Q: What does r²SCAN+rVV10 give for PdS2 [#166]?
A: The mh* along the heaviest direction is 1.67 m0, the splitting between the top two valence bands at the VBM is 0.50 eV, the minimum VB1–VB2 splitting over states near the VBM is 0.40 eV and the splitting between the spin-up and spin-down valence band maxima is 0.00 eV.

Q: What does r²SCAN+rVV10 with HSE06 band edges give for cubic LiZn(111) deposited on cubic ZnS(110) (remark: this method failed a lab check: a barrier's change between two metals on one substrate)?
A: The ΦBn is 1.28 eV and the ΦBp is 2.12 eV.

Q: What does r2SCAN meta-GGA give for Pd19Ge12 [#5]?
A: The calculated band-gap energy is 0.00 eV.

Task: estimate the r2SCAN meta-GGA result for MgPd4Cu [#12].
Answer: shortest Pd–Cu bond length 2.61 Å and shortest Mg–Pd bond length 2.63 Å

Q: What does r²SCAN+D3(BJ) give for Y2OH4 [#166]?
A: The softest optical mode frequency at q = 0 (negative if unstable) is 118.8 cm^-1, the mean electronic dielectric constant ε∞ is 6.365 and the directionally averaged long-wavelength refractive index is 2.523.

Q: What does r²SCAN shifted to the HSE06 gap give for K2Np(PO4)2 [#147]?
A: The refractive index n (λ → ∞) is 1.59, the electronic part of the relative permittivity (εel) is 2.52, the refractive index at 589 nm is 1.60, the double refraction at long wavelengths is 0.009, the Δn at 589 nm is 0.009 and the νd is 53.

Task: estimate the PBE+U result for Rb2Ni2ZnO4 [#15].
Answer: cell parameter a 15.57 Å, unit cell dimension b 6.556 Å, unit cell dimension c 5.814 Å and β angle of the conventional unit cell 101.7 °

Q: What does DFT (PBEsol) give for TlPbTeI [#160]?
A: The Debye temperature from elastic constants is 120.3 K.